At the DFT-LDA level, Co3 Te4 V1 (P-43m, No. 215) shows a longitudinal wave speed cL in a polycrystal of 3.427 km s⁻¹, a transverse sound velocity vt of the polycrystalline aggregate of 1.662 km s⁻¹ and a Debye temperature (elastic) of 200.9 K.
According to r²SCAN, Cr5 Pb1 (Cmmm, No. 65) (remark: doubtful: it relaxed to a cell whose proportions differ from the given one's by over 8%) has a longitudinal wave speed cL in a polycrystal of 4.212 km s⁻¹, a transverse sound velocity vt of the polycrystalline aggregate of 2.477 km s⁻¹ and a Debye temperature (elastic) of 322.3 K.
According to GGA-PBEsol, TaTiHfNb3Si4 (Pm) has a longitudinal wave speed cL in a polycrystal of 6.570 km s⁻¹, a transverse sound velocity vt of the polycrystalline aggregate of 3.901 km s⁻¹ and a Debye temperature (elastic) of 513.6 K.
According to PET-OMat-S (machine-learned potential), Hf2 V1 W1 (Fm-3m, No. 225) has a longitudinal wave speed cL in a polycrystal of 3.781 km s⁻¹, a transverse sound velocity vt of the polycrystalline aggregate of 1.777 km s⁻¹ and a Debye temperature (elastic) of 225.0 K.
At the PET-MAD-S 1.6 (machine-learned potential) level, Pd7In (Fm-3m) shows a longitudinal wave speed cL in a polycrystal of 4.282 km s⁻¹, a transverse sound velocity vt of the polycrystalline aggregate of 1.909 km s⁻¹ and a Debye temperature (elastic) of 257.8 K.